Computed values

formula & space group & method & volume per atom [Å^3/atom] \\
\hline
zirconium vanadium zinc nitride (Zr$_2$V$_4$Zn$_3$N$_3$) & C2/c & DFT-r2SCAN & 12.5 \\